Simulation summary

We ran DFT-r2SCAN on La₃Sn₇ in contact with SiGe(110) and found that its interface energy E_int is 0.34 J m⁻².

When iridium(111) on a lead(II) oxide (100) substrate is calculated with r²SCAN+rVV10 with HSE06 band edges (remark: this method failed a lab check: a barrier's change between two metals on one substrate), the n-type Schottky barrier height is 0.85 eV and the p-type Schottky barrier height is 2.05 eV.

We ran DFT-r2SCAN on Nb₇₈Ge₂₂ glass (remark: a learned potential made the glass) and found that its density ρ is 8.27 g cm⁻³.

We ran DFT-r2SCAN on BaCaZn₂ (#26) and found that its computed bandgap energy is 0.00 eV.

When Al3N2As (I-4m2) is calculated with DFT (LDA), the average DOS within approximately ±0.2 eV of the Fermi level is 0.105 states/eV per atom.

When Ru₃PtAl₄ (#47) is calculated with WC, the average DOS within approximately ±0.2 eV of the Fermi level is 0.547 states/eV per atom.

When the (110) surface of CoNiAl2 (P4/mmm) is calculated with DFT-r2SCAN, the E_surf is 2.02 J m⁻².

We ran DFT-r2SCAN on Zn₄Ta₂O₉ (#165) and found that its density ρ is 7.77 g cm⁻³, its energy above the convex hull of competing phases is 31 meV per atom and its energy of cohesion is 5.46 eV per atom.

We ran DFT-r2SCAN on the (101) surface plane of lanthanum copper oxysulfide (LaCuOS) (#129) and found that its E_surf is 0.78 J m⁻².

When Ba5Au2Ge2 (Cmce) is calculated with DFT-r2SCAN, the shortest Ge–Ge distance is 2.60 Å, the Ba–Au nearest-neighbor distance is 3.37 Å and the Ba–Ge nearest-neighbor distance is 3.44 Å.

When interstitial H in Dy3AgGeS7 (P63) (in the growth that favours it most) is calculated with r²SCAN with HSE06 band edges, the E_form at the VBM (q = +1) is 0.28 eV and the E_form at the VBM (q = -1) is 3.42 eV.

When Ti₂Ru₂Si (#11) is calculated with DFT-r2SCAN, the magnetization M is 0.00 μB per atom.

We ran r²SCAN+rVV10, at 300 K with vibrations on AgIn₃P₂Se₂ (#115) and found that its equilibrium volume at 300 K (r2SCAN + phonons) is 26.61 Å³ per atom.

We ran r²SCAN with HSE06 band edges on S at the O position (S_O) in lithium ditungstate (Li₂W₂O₇) (#2) (2i position, fractional coordinates 0.08, 0.71, 0.87) (remark: further charges may be stable) and found that its zero-phonon transition energy for electron capture by the q = +2 defect is 2.95 eV, its structural relaxation energy after a defect of charge +2 captures an electron is 1.73 eV, its mean energy of the phonons coupled to electron capture by a center of charge +2 is 39 meV, its classical electron capture barrier for charge state +2 is 0.21 eV, its PL band maximum ħω_max for radiative capture of a CBM electron in charge state +2 is 1.22 eV and its free-to-bound emission linewidth at 300 K (electron capture in charge state +2) is 0.77 eV.

We ran DFT-r2SCAN on Ti2HfSn (Cmcm) and found that its total EPC strength λ is 0.294 and its average distance an electron travels between collisions at 300 K is 5.401 nm.

When InHCl (#139) (6 GPa) is calculated with DFT-HSE06, the lowest q = 0 optical phonon frequency ν_opt (minus sign if imaginary) is 38.21 1/cm.